Calculations on Tb₂Co₂Al (Immm) with r2SCAN yield an elongation ratio of the Wulff shape of 1.01, a Wulff shape flatness of 1.19, a fraction of the Wulff shape covered by the predominant {hkl} family of 41 %, an average surface energy of the equilibrium crystal shape of 1.33 J/m2 and an ECS sphericity of 0.95.
Calculations on Ag2SeO4 (Fddd) with r2SCAN yield an elongation ratio of the Wulff shape of 1, a Wulff shape flatness of 1.16, a fraction of the Wulff shape covered by the predominant {hkl} family of 55 %, an average surface energy of the equilibrium crystal shape of 0.32 J/m2, a formation energy of a 5 nm nanoparticle of -0.502 eV atom⁻¹ and an ECS sphericity of 0.93.